{"compound": "InAsS", "space_group": "P21/m, no. 11", "method": "r2SCAN+rVV10", "spectral width of the hyperbolic region [eV]": 0.00, "metric chroma (C*)": 1, "CIELAB lightness": 73, "CIELAB a*": -1, "b* value": 0.0, "α_sol (flat surface) [%]": 57}
{"compound": "A15 Nb3Ga", "space_group": "Pm-3n", "method": "r2SCAN meta-GGA", "spectral width of the hyperbolic region [eV]": 0.00, "metric chroma (C*)": 5, "CIELAB lightness": 81, "CIELAB a*": 1, "b* value": 5, "plasma energy (minimum over polarisation directions) [eV]": 4.57}
{"compound": "Zn5Sr", "space_group": "P6/mmm, no. 191", "method": "r2SCAN meta-GGA", "spectral width of the hyperbolic region [eV]": 0.00, "metric chroma (C*)": 4, "CIELAB lightness": 83.9, "CIELAB a*": -3, "b* value": -3, "plasma energy (minimum over polarisation directions) [eV]": 5.66}